Computed values

Formula	Space group	Theory	Resistivity times mean free path along worst axis [×10⁻¹⁶ Ω m²]
Ti₄C₂AsTe	P6̄m2	r²SCAN	33.1
FeLaSi₂	Pnma	r²SCAN	54.8